compound & symmetry & method & reflectance at 450 nm [%] & reflectance at 550 nm [%] & reflectance at 633 nm [%] & reflectance at 650 nm [%] \\
\hline
FeCuP$_6$ & C2/m, #12 & r²SCAN & 47 & 45 & 45 & 45 \\
Sc$_3$Hf$_4$NbN$_8$ & R$\bar{3}$m, #166 & r²SCAN & 25 & 75 & 85 & 86 \\
MnNiRhGa & F$\bar{4}$3m, #216 & r²SCAN & 45 & 47 & 51 & 52 \\
ZrTaAg & P4/nmm & r²SCAN & 56 & 59 & 53 & 53 \\
Ca$_3$Pt$_6$SiB$_2$ & R$\bar{3}$m, #166 & r²SCAN & 44 & 49 & 60 & 60 \\
CuTa$_4$Te$_4$Se$_4$ & F$\bar{4}$3m, #216 & r²SCAN & 32 & 27 & 30 & 31 \\
Sc$_2$Si$_3$ & Fdd2, #43 & r²SCAN & 54 & 56 & 57 & 57 \\